* Cs2SnGe3O9 in P63/m: DFT-r2SCAN M_tot per f.u. 0.00 μ_B
* LaBi2O3N in P21/m: r2SCAN+rVV10 M_tot per f.u. 0.00 μ_B
* Pd2MnGa in I4/mmm: DFT-r2SCAN M_tot per f.u. 4.38 μ_B
* CaMg9Fe2 in P6/mmm: DFT-PBEsol (remark: another spin order may be lower) M_tot per f.u. 4.07 μ_B
* MgCuF4 in P21/c: WC M_tot per f.u. 1.00 μ_B
* Na3TaO4 in P2/c: DFT-PBE M_tot per f.u. 0.00 μ_B
* ScTiAl6 in Fm-3m: DFT-r2SCAN M_tot per f.u. 0.00 μ_B
* LuHf3N5 in Cm: r2SCAN+rVV10 M_tot per f.u. 0.00 μ_B
* KCdGeAs2 in P-1: DFT-r2SCAN M_tot per f.u. 0.00 μ_B
* BiMn4O3(SeO3)3 in P1: r2SCAN+U (remark: the magnetic order is undecided) M_tot per f.u. 0.00 μ_B
* LiTl2NpCl6 in P21/c: r2SCAN+U M_tot per f.u. 4.0 μ_B
* PbSnS3 in Pnma: DFT-PBE M_tot per f.u. 0.00 μ_B
* LiMoF4 in Cmmm: DFT-HSE06 M_tot per f.u. 0.00 μ_B
* NaTmF4 in P21/m: DFT-r2SCAN (remark: 4f moments left out) M_tot per f.u. 0.00 μ_B
* V6CrNi in Cmmm: DFT-r2SCAN M_tot per f.u. 0.33 μ_B
* Pb3(PO4)2 in P3: r2SCANh M_tot per f.u. 0.00 μ_B